formula & symmetry & case & theory & classification margin from one-shot GW [eV] & signed inversion gap at the G0W0 level (negative when bands are inverted) [eV] \\
\hline
tetragonal AgHg2InSe4 & I-42m & start: r²SCAN & G0W0's levels and their symmetry (from r2SCAN, with HSE06's spin-orbit coupling) & 0.07 & 0.07 \\